First-principles data

r²SCAN+rVV10 gives chalcopyrite silver aluminium diselenide a total spin moment of 0.00 μB/formula unit.

PBE predicts that O18 Se5 Sr2 V3 in Pnma (remark: in its own antiferromagnetic order) has a net moment of 0.00 μB/formula unit.

r²SCAN+rVV10 gives D022 TaAl3 in I4/mmm a total magnetic moment of 0.00 μB/formula unit.

r²SCAN gives Mn1 Si1 Zr1 in P-62m a net moment of 2.7 μB/formula unit.

HSE06+D3 predicts that Ga1 S3 Sb1 in Cmc21 has a net moment per formula unit of 0.00 μB.

r²SCAN predicts that Cs3OsO4 in I4/mmm (remark: the magnetic order is undecided) has a net moment per formula unit of 1.00 μB.

r²SCAN gives Be1 Hg7 S16 Sr8 in P-1 a total spin moment of 0.00 μB per formula unit.

r²SCAN+rVV10 gives Ca2 Se5 Y2 in P-3m1 a net moment per formula unit of 0.00 μB.

r²SCAN predicts that B2 Ba2 Cu1 O6 in C2/m has a M_tot of 0.00 μB per formula unit.

HSE06 predicts that Co1 Cu11 O16 Rb1 Sr3 in Cm has a magnetic moment per formula unit of 7.00 μB.

HSE06 gives Mg1 N1 V3 in Pm-3m (remark: another spin order may be lower) a M_tot of 4.14 μB per formula unit.

HSE06 predicts that Ge1 Mg4 Mn4 Sn3 in I4mm (remark: another spin order may be lower) has a M_tot per f.u. of 16.95 μB.